Simulation summary

Calculations on gamma-InSe with r2SCAN+rVV10 yield an In c-axis RMS displacement at 298 K of 0.149 Å, an rms vibrational amplitude of indium in a direction perpendicular to c at 298 K of 0.126 Å, a Se c-axis RMS displacement at 298 K of 0.150 Å and an rms vibrational amplitude of selenium in a direction perpendicular to c at 298 K of 0.118 Å.
Calculations on Cs$_{3}$MnCl$_{5}$ (space group I4/mcm) with r2SCAN+U+rVV10 yield a Cs c-axis RMS displacement at 298 K of 0.175 Å, an rms vibrational amplitude of cesium in a direction perpendicular to c at 298 K of 0.160 Å, a Mn c-axis RMS displacement at 298 K of 0.132 Å, an rms vibrational amplitude of manganese in a direction perpendicular to c at 298 K of 0.160 Å, a Cl c-axis RMS displacement at 298 K of 0.184 Å and an rms vibrational amplitude of chlorine in a direction perpendicular to c at 298 K of 0.182 Å.